Q: What does hybrid DFT (HSE06) give for C on N's site next to a vacancy of Al in wurtzite AlN (space group P63mc) (remark: C_N–v_Al can rearrange into a lower defect)?
A: The metastable (-/2-) level relative to the valence band maximum is 2.40 eV and the metastable (-/2-) level's depth below the conduction band minimum is 3.19 eV.